First-principles data

At the PET-OMAD-S (machine-learned potential) level, TiRh2Pd [P4/mmm] shows a softest optical mode frequency at q = 0 (negative if unstable) of 154.1 cm-1.
At the r²SCAN level, potassium yttrium tetrafluoride [P31] shows a mean Bader effective charge QB of K of 0.90 e, a mean Bader effective charge QB of Y of 2.40 e and a mean Bader effective charge QB of F of -0.83 e.
According to r²SCAN, NbW2 [P-3m1] has a ρλ along the worst axis of 8.57 ×10⁻¹⁶ Ω m².
At the r2SCAN+U level, CaNiVO(PO4)2 [Pnma] shows an elastic constant C44 of 39.8 GPa, an elastic constant C55 of 35.0 GPa and an elastic constant C66 of 64.6 GPa.
According to r2SCAN+rVV10, the (111) surface of ordered Ba0.75Sr0.25S [P4/mmm] (BaS-terminated, with SrS beneath, from the bulk band edges) has a conduction band minimum below the vacuum level of 2.13 eV.
According to r²SCAN, Pt4CuZn8 [Pmm2] has a DOS at EF with SOC of 0.24 per eV per atom and a cohesive energy with SOC of 3.17 eV atom⁻¹.
According to r²SCAN, TiVB2 [Amm2] (remark: metallic, and in good metals electrons carry most of the heat) has an electronic thermal conductivity from the Wiedemann–Franz law at 300 K of 53 W/m-K, a ratio of bulk modulus to shear modulus of 1.15, a speed of sound (longitudinal) of 10.2 km/s, a transverse sound velocity of 6.47 km/s, a mean sound velocity vm of 7.11 km/s, a characteristic Debye temperature Θ of 992 K and a minimal lattice thermal conductivity (k_min) of 2.8 W/m-K.
According to r2SCAN+rVV10, C32H30N2O8 [P1] has a mean Bader basin volume V_Bader of C of 9.6 Å3, a mean Bader basin volume V_Bader of H of 6.4 Å3, a mean Bader basin volume V_Bader of O of 16.1 Å3 and a mean Bader basin volume V_Bader of N of 10.2 Å3.